Crystal, Space group, Case, Theory, Remark, Result, measured
TaSe2, -, "two-dimensional crystal, untwisted bilayer, Se facing a hollow of the other layer", DFT (LDA), -, work function Φ 5.68 eV, -
Ce8Re13B12, R-3m, -, DFT-r2SCAN, -, magnetization M 0.00 μ_B/atom, -
ZnBeSe2, Pna21, Be-site Li (LiBe), "the study of a defect (r2SCAN+rVV10, against HSE06's band edges)", -, mid-gap defect formation energy in the most favourable chemical-potential limit -0.36 eV, -
Li2SrSiS4, I-42m, -, r2SCAN+rVV10, -, crystal density 2.65 g cm⁻³; energy above the lowest-energy combination of other phases -31 meV atom⁻¹; crystal binding energy relative to isolated atoms 4.38 eV/atom, "density = 2.661 g/cm³ (tetragonal, X-ray density)"
K2PtBr4, P4/mmm, +2% isotropic strain within the (001) plane, LAK, doubtful, directional harmonic mean hole mass ⟨1/mh*⟩⁻¹ 2.253 m_e, -
RbLi2AcF6, R32, no spin, DFT-r2SCAN, -, crystal density 5.98 g cm⁻³; crystal binding energy relative to isolated atoms 4.90 eV/atom, -
CdSn5O6, Pm, "two-dimensional crystal, 1 ML", PBE+D3(BJ), -, energy of cleavage 0.56 J m⁻², -
BaMgAs2O7, P-1, -, DFT-r2SCAN, -, theoretical energy gap 4.34 eV, -
NiPd2Au, P4/mmm, "double counting: fixed, kelvin: 600", "PBEsol+DMFT at 600 K with a fixed double counting, paramagnetic", -, DMFT bandgap Eg in the PM phase 0.0 eV; largest long-lived local moment of the paramagnet along a single axis from dynamical mean-field theory 0.7 μ_B; largest DMFT instantaneous on-site magnetic moment (z component) 1.07 μ_B, -
VWSi4, Cmmm, -, DFT-r2SCAN, -, mean atomic volume 13.0 Å^3/atom, -
CaAg2Sn2Te4, R-3m, -, DFT-PBE, -, magnetization M 0.00 μ_B/atom, -
KBiTi2O6, P4mm, -, DFT-HSE06, -, theoretical minimum direct band gap 4.04 eV, "K0.5Bi0.5TiO3 (alloy, P4mm): optical gap = 3.01 eV (ceramic, direct, UV-visible)"